Zr4C2SbP [P-6m2, no. 187] | r2SCAN | Re(ε) at 633 nm: -2.5 | optical dielectric constant (imaginary part, 633 nm): 17
Ag2InGa [R-3m] | r2SCAN | Re(ε) at 633 nm: -23 | optical dielectric constant (imaginary part, 633 nm): 14
La2Cu [Cmcm] | r2SCAN | Re(ε) at 633 nm: -13 | optical dielectric constant (imaginary part, 633 nm): 21
ZrTa5C6 [C2/m] | r2SCAN | Re(ε) at 633 nm: -7.6 | optical dielectric constant (imaginary part, 633 nm): 7.8